Simulation summary

Cl3HHf in No. 46 by r²SCAN+rVV10 -> spontaneous polarization 19.0 μC/cm2, ferroelectric switching barrier (upper bound) 158 meV atom⁻¹, upper limit on the depth of the polar energy well 51.4 meV atom⁻¹, upper bound on the ideal switching field 158 MV/cm, E_nonpolar − E_polar 51.4 meV atom⁻¹
BaO2Zn in No. 152 by r²SCAN+rVV10, at 0 K, by one route -> spontaneous polarization 0 μC/cm2
wurtzite SeZn by r2SCAN -> spontaneous polarization 57.7 μC/cm2, ferroelectric switching barrier (upper bound) 190 meV atom⁻¹, upper limit on the depth of the polar energy well 190 meV atom⁻¹, upper bound on the ideal switching field 37.6 MV/cm, E_nonpolar − E_polar 190 meV atom⁻¹
BiFeMg2O6 in No. 146 by r²SCAN+U -> spontaneous polarization 80.8 μC/cm2, ferroelectric switching barrier (upper bound) 112 meV atom⁻¹, upper limit on the depth of the polar energy well 47.7 meV atom⁻¹, upper bound on the ideal switching field 69.1 MV/cm, E_nonpolar − E_polar 47.7 meV atom⁻¹
epsilon-FeO(OH) in Pmn21 by r²SCAN+U -> spontaneous polarization 27.6 μC/cm2, ferroelectric switching barrier (upper bound) 30.5 meV atom⁻¹, upper limit on the depth of the polar energy well 30.5 meV atom⁻¹, upper bound on the ideal switching field 32.9 MV/cm, E_nonpolar − E_polar 30.5 meV atom⁻¹
Ca4Bi6O13 in Amm2 by r2SCAN -> spontaneous polarization 71.6 μC/cm2, ferroelectric switching barrier (upper bound) 138 meV atom⁻¹, upper limit on the depth of the polar energy well 138 meV atom⁻¹, upper bound on the ideal switching field 30.1 MV/cm, E_nonpolar − E_polar 138 meV atom⁻¹
F3OV in No. 36 by r²SCAN+rVV10 -> spontaneous polarization 77.2 μC/cm2, ferroelectric switching barrier (upper bound) 57.5 meV atom⁻¹, upper limit on the depth of the polar energy well 57.5 meV atom⁻¹, upper bound on the ideal switching field 16.3 MV/cm, E_nonpolar − E_polar 57.5 meV atom⁻¹